crystal  method  remark  electron injection barrier [eV]  hole injection barrier [eV]
AlN(11-20) [P63mc] covered by Th(110) [Fm-3m], coincidence cell 3  r²SCAN+rVV10 with HSE06 band edges  this method failed a lab check: a barrier's change between two metals on one substrate  2.45  3.19
Pm-3m NiAl(110) on I-42d AgGaTe2(110)  r²SCAN+rVV10 with HSE06 band edges  this method failed a lab check: a barrier's change between two metals on one substrate  0.23  0.83